Computed values

monoclinic AuBiO2 (P2_1/m) / r²SCAN / net magnetic moment per f.u.: 0.00 μ_B